Computed values

L21 Ni2TaAl / r2SCAN / volume of the conventional unit cell (16 atoms) 209.1 Å³
Li2CdPb (Fm-3m, #225) / PBEsol / volume of the unit cell (16 atoms) 305.6 Å³ / volume per atom 19.10 Å³
WMo7 (I4/mmm, #139) / PET-OMat-S (machine-learned potential) / volume of the conventional unit cell 253.4 Å³ / number of formula units Z 2
ZnNiO2 (R-3m) / PBEsol / volume of the unit cell (hexagonal axes) 111.9 Å³ / number of formula units Z 3
SnGe (P63mc) / LDA / volume of the conventional unit cell 112.4 Å³ / number of formula units Z 2
Mg2HfPb (P4/mmm, #123) / HSE06 / unit cell volume 86.94 Å³ / number of formula units Z 1
Pb4Ga4GeS12 (P-421c) / revTPSS / conventional cell volume 995.8 Å³ / number of formula units Z 2
zircon-type ZrSiO4 / B3LYP / unit-cell volume (Z = 4) 266.6 Å³
W2MoC3 (Cm, #8) / r2SCAN / unit cell volume (12 atoms) 124.7 Å³
InGa5TlSb7 (R3m) / GAM / unit cell volume (hexagonal axes) 1427 Å³ / number of formula units Z 3 / volume per atom 33.99 Å³
MgBeAlSi2P5 (P1, #1) / HSE06 / unit cell volume 762.4 Å³ / number of atoms in the cell 40
Hg2VO3(AsO4) (Cm, #8) / r2SCAN / cell volume V (22 atoms) 319.2 Å³ / volume per atom 14.51 Å³
Sr4N2HCl (R-3m) / r2SCAN+rVV10 / unit cell volume (hexagonal axes) 505.9 Å³ / number of formula units Z 3 / volume per atom 21.08 Å³
Li3MgRh2O6 (C2/m, #12) / r2SCAN / cell volume V (24 atoms) 219.4 Å³
CrRhTeO6 (P42nm) / r2SCAN+U / unit-cell volume (Z = 2) 192.1 Å³
Al4N3F3 (C2, #5) / PBEsol / unit-cell volume 194.2 Å³ / number of formula units Z 2